Computed values

NaYGeO4 (Pnma) by DFT (r2SCAN) -> vib. entropy (50 K) 7.7 J/(mol K), vib. entropy (100 K) 34.3 J/(mol K), vib. entropy (200 K) 93.1 J/(mol K), vib. entropy (298 K) 142.1 J/(mol K), vib. entropy (600 K) 247.1 J/(mol K), vib. entropy (1000 K) 332.5 J/(mol K)